Simulation summary

r2SCAN with HSE06 band edges run on beta-B₂O₃, native boron interstitial (Bᵢ) (remark: further charges may be stable) finished: zero-phonon line for electron capture in charge state +2 = 6.00 eV, reorganization energy for electron capture by the q = +2 defect = 2.85 eV, photoluminescence peak energy for radiative recombination of a conduction-band electron with the defect in charge state +2 = 3.16 eV, emission FWHM at room temperature for electron capture in charge state +2 = 1.06 eV
r2SCAN with HSE06 band edges run on La₄O₇Se₃Si₂ (space group I4₁/amd), lanthanum vacancy (VLa), Wyckoff position 16h (0, 0.01, 0.33) (remark: further charges may be stable) finished: zero-phonon line for electron capture in charge state -2 = 2.28 eV, reorganization energy for electron capture by the q = -2 defect = 0.59 eV, mean energy of the phonons coupled to electron capture by a center of charge -2 = 27 meV, Huang–Rhys factor (lower bound) for electron capture in the -2 charge state = 21.9, classical barrier height Eb for radiationless electron capture at defect charge -2 = 1.22 eV, photoluminescence peak energy for radiative recombination of a conduction-band electron with the defect in charge state -2 = 1.69 eV
r2SCAN with HSE06 band edges run on CN₂OSn₂ (space group Pccn), native tin interstitial (Snᵢ) (remark: further charges may be stable) finished: zero-phonon line for electron capture in charge state +2 = 1.33 eV, reorganization energy for electron capture by the q = +2 defect = 0.98 eV
r2SCAN with HSE06 band edges run on Ba₄Hf₃O₁₀ (space group I4/mmm), oxygen vacancy (VO), 4e site (0, 0, 0.07) (remark: further charges may be stable) finished: ZPL energy for hole capture by the +1 charge state = 3.33 eV, dFC (hole capture, initial charge state +1) = 0.90 eV, mean energy of the phonons coupled to hole capture by a centre of charge +1 = 53 meV, lower limit of the Huang-Rhys parameter for hole capture at q = +1 = 17.1, classical activation energy for non-radiative capture of a hole by the defect with charge +1 = 1.63 eV, luminescence peak if a centre of charge +1 captures a hole radiatively = 2.43 eV
r2SCAN with HSE06 band edges run on BeLiP (space group P4/nmm), native beryllium interstitial (Beᵢ) (remark: further charges may be stable) finished: ZPL energy for hole capture by the -1 charge state = 1.17 eV, dFC (hole capture, initial charge state -1) = 0.89 eV
r2SCAN with HSE06 band edges run on AuOF (space group R-3), O vacancy (remark: further charges may be stable) finished: ZPL energy for hole capture by the -1 charge state = 2.68 eV, dFC (hole capture, initial charge state -1) = 0.21 eV, mean energy of the phonons coupled to hole capture by a centre of charge -1 = 41 meV, classical activation energy for non-radiative capture of a hole by the defect with charge -1 = 7.33 eV, luminescence peak if a centre of charge -1 captures a hole radiatively = 2.47 eV, PL FWHM (300 K, hole capture, initial charge -1) = 0.27 eV
r2SCAN with HSE06 band edges run on olivine-type GeMg₂Se₄, antisite selenium on the germanium sublattice (SeGe) (remark: further charges may be stable) finished: ZPL energy for hole capture by the -1 charge state = 1.69 eV, dFC (hole capture, initial charge state -1) = 0.87 eV, mean energy of the phonons coupled to hole capture by a centre of charge -1 = 13 meV, lower limit of the Huang-Rhys parameter for hole capture at q = -1 = 67.6, classical activation energy for non-radiative capture of a hole by the defect with charge -1 = 0.19 eV, luminescence peak if a centre of charge -1 captures a hole radiatively = 0.82 eV
r2SCAN with HSE06 band edges run on Bi₂O₉Sr₄ (space group P2₁/c), bismuth-site chromium (CrBi), 4e site (0.33, 0.51, 0.84) (remark: further charges may be stable) finished: ZPL energy for hole capture by the 0 charge state = 1.49 eV, dFC (hole capture, initial charge state 0) = 0.58 eV, mean energy of the phonons coupled to hole capture by a centre of charge 0 = 69 meV, lower limit of the Huang-Rhys parameter for hole capture at q = 0 = 8.5, classical activation energy for non-radiative capture of a hole by the defect with charge 0 = 0.36 eV, luminescence peak if a centre of charge 0 captures a hole radiatively = 0.91 eV
HSE06 run on MoO3-II (space group P21/m), S on O's site, site 2e at 0.6 0.25 0.18 finished: zero-phonon line for electron capture in charge state +4 = 1.95 eV, reorganization energy for electron capture by the q = +4 defect = 0.25 eV, mean energy of the phonons coupled to electron capture by a center of charge +4 = 68 meV, Huang–Rhys factor (lower bound) for electron capture in the +4 charge state = 3.7, classical barrier height Eb for radiationless electron capture at defect charge +4 = 2.89 eV, photoluminescence peak energy for radiative recombination of a conduction-band electron with the defect in charge state +4 = 1.70 eV
r2SCAN+rVV10 with HSE06 band edges run on zinc-blende GaSb (space group F4̄3m), antisite antimony on the gallium sublattice (SbGa) finished: zero-phonon line for electron capture in charge state +2 = 0.63 eV, reorganization energy for electron capture by the q = +2 defect = 0.13 eV, mean energy of the phonons coupled to electron capture by a center of charge +2 = 19 meV, Huang–Rhys factor (lower bound) for electron capture in the +2 charge state = 6.8, classical barrier height Eb for radiationless electron capture at defect charge +2 = 0.49 eV, photoluminescence peak energy for radiative recombination of a conduction-band electron with the defect in charge state +2 = 0.50 eV
r2SCAN with HSE06 band edges run on rock-salt CaS, calcium-site manganese (MnCa) finished: zero-phonon line for electron capture in charge state +1 = 2.82 eV
r2SCAN+rVV10 with HSE06 band edges run on Rb2AgNbS4 (space group Fddd), Nb on Ag's site finished: zero-phonon line for electron capture in charge state +1 = 1.85 eV, reorganization energy for electron capture by the q = +1 defect = 0.24 eV, photoluminescence peak energy for radiative recombination of a conduction-band electron with the defect in charge state +1 = 1.62 eV, emission FWHM at room temperature for electron capture in charge state +1 = 0.26 eV
r2SCAN+rVV10 with HSE06 band edges run on AlBr₄Cu (space group P4̄2c), aluminum-site titanium (TiAl) finished: zero-phonon line for electron capture in charge state +1 = 2.67 eV, reorganization energy for electron capture by the q = +1 defect = 0.22 eV, mean energy of the phonons coupled to electron capture by a center of charge +1 = 23 meV, Huang–Rhys factor (lower bound) for electron capture in the +1 charge state = 9.6, classical barrier height Eb for radiationless electron capture at defect charge +1 = 6.66 eV, photoluminescence peak energy for radiative recombination of a conduction-band electron with the defect in charge state +1 = 2.45 eV
r2SCAN+rVV10 with HSE06 band edges run on CsSmSiS4 (space group P212121), Mg on Sm's site finished: zero-phonon line for electron capture in charge state 0 = 2.86 eV, reorganization energy for electron capture by the q = 0 defect = 1.16 eV, photoluminescence peak energy for radiative recombination of a conduction-band electron with the defect in charge state 0 = 1.69 eV, emission FWHM at room temperature for electron capture in charge state 0 = 0.61 eV
r2SCAN+rVV10 with HSE06 band edges run on zinc-blende AsIn, indium-site chromium (CrIn) finished: zero-phonon line for electron capture in charge state +1 = 0.27 eV, reorganization energy for electron capture by the q = +1 defect = 0.17 eV, mean energy of the phonons coupled to electron capture by a center of charge +1 = 19 meV, Huang–Rhys factor (lower bound) for electron capture in the +1 charge state = 8.9, classical barrier height Eb for radiationless electron capture at defect charge +1 = 0.02 eV
r2SCAN+rVV10 with HSE06 band edges run on β-GaSe (space group P63/mmc), I on Se's site finished: ZPL energy for hole capture by the 0 charge state = 1.32 eV, dFC (hole capture, initial charge state 0) = 0.70 eV, mean energy of the phonons coupled to hole capture by a centre of charge 0 = 15 meV, lower limit of the Huang-Rhys parameter for hole capture at q = 0 = 46.6, classical activation energy for non-radiative capture of a hole by the defect with charge 0 = 0.14 eV, luminescence peak if a centre of charge 0 captures a hole radiatively = 0.62 eV
r2SCAN+rVV10 with HSE06 band edges run on Ag2HgI4 (space group P-42m), interstitial Hg (remark: further charges may be stable) finished: zero-phonon line for electron capture in charge state +2 = 1.05 eV, reorganization energy for electron capture by the q = +2 defect = 0.64 eV
r2SCAN with HSE06 band edges run on fergusonite YNbO4 (space group C2/c), Fe on Nb's site finished: zero-phonon line for electron capture in charge state -1 = 3.14 eV, reorganization energy for electron capture by the q = -1 defect = 1.32 eV, mean energy of the phonons coupled to electron capture by a center of charge -1 = 70 meV, Huang–Rhys factor (lower bound) for electron capture in the -1 charge state = 19.1, classical barrier height Eb for radiationless electron capture at defect charge -1 = 0.62 eV, photoluminescence peak energy for radiative recombination of a conduction-band electron with the defect in charge state -1 = 1.81 eV
r2SCAN with HSE06 band edges run on Cu₂MgSSe₃Si (space group Cm), magnesium-site cobalt (CoMg) finished: ZPL energy for hole capture by the -1 charge state = 1.52 eV, dFC (hole capture, initial charge state -1) = 0.18 eV, mean energy of the phonons coupled to hole capture by a centre of charge -1 = 31 meV, lower limit of the Huang-Rhys parameter for hole capture at q = -1 = 5.8, classical activation energy for non-radiative capture of a hole by the defect with charge -1 = 2.50 eV, luminescence peak if a centre of charge -1 captures a hole radiatively = 1.34 eV
r2SCAN with HSE06 band edges run on Sc2W3O12 (space group Pbcn), Zr on Sc's site (remark: further charges may be stable) finished: ZPL energy for hole capture by the 0 charge state = 4.91 eV, dFC (hole capture, initial charge state 0) = 0.39 eV, mean energy of the phonons coupled to hole capture by a centre of charge 0 = 97 meV, lower limit of the Huang-Rhys parameter for hole capture at q = 0 = 4.0, classical activation energy for non-radiative capture of a hole by the defect with charge 0 = 13.18 eV, luminescence peak if a centre of charge 0 captures a hole radiatively = 4.52 eV
r2SCAN+rVV10 with HSE06 band edges run on Se₈Sn₂Zr₃ (space group C2/m), zirconium-site niobium (NbZr), Wyckoff position 4h (0, 0.26, 0.5) finished: ZPL energy for hole capture by the 0 charge state = 0.47 eV, dFC (hole capture, initial charge state 0) = 0.24 eV, mean energy of the phonons coupled to hole capture by a centre of charge 0 = 19 meV, lower limit of the Huang-Rhys parameter for hole capture at q = 0 = 12.6, classical activation energy for non-radiative capture of a hole by the defect with charge 0 = 0.05 eV
r2SCAN with HSE06 band edges run on Mg2B24C (space group P-4n2), interstitial H finished: ZPL energy for hole capture by the 0 charge state = 2.35 eV, dFC (hole capture, initial charge state 0) = 0.47 eV, luminescence peak if a centre of charge 0 captures a hole radiatively = 1.88 eV, PL FWHM (300 K, hole capture, initial charge 0) = 0.45 eV
r2SCAN with HSE06 band edges run on As₂CaO₆ (space group P3̄1m), calcium-site vanadium (remark: further charges may be stable) finished: ZPL energy for hole capture by the 0 charge state = 3.12 eV, dFC (hole capture, initial charge state 0) = 0.82 eV, mean energy of the phonons coupled to hole capture by a centre of charge 0 = 71 meV, lower limit of the Huang-Rhys parameter for hole capture at q = 0 = 11.6, classical activation energy for non-radiative capture of a hole by the defect with charge 0 = 1.61 eV, luminescence peak if a centre of charge 0 captures a hole radiatively = 2.30 eV
r2SCAN with HSE06 band edges run on In₅RbS₈ (space group C2/m), rubidium vacancy (VRb) (remark: further charges may be stable) finished: zero-phonon line for electron capture in charge state 0 = 1.85 eV, reorganization energy for electron capture by the q = 0 defect = 0.87 eV, mean energy of the phonons coupled to electron capture by a center of charge 0 = 23 meV, Huang–Rhys factor (lower bound) for electron capture in the 0 charge state = 37.2, classical barrier height Eb for radiationless electron capture at defect charge 0 = 0.28 eV, photoluminescence peak energy for radiative recombination of a conduction-band electron with the defect in charge state 0 = 0.98 eV